DFT results

Compound & Space group & Theory & Result \\
\hline
CrK2S2 & Ibam & DFT-r2SCAN & cell volume (20 atoms) 535.2 Å³ \\
MoMn3O6 & R3 & DFT-r2SCAN & cell volume (hexagonal axes, 30 atoms) 331.8 Å³ \\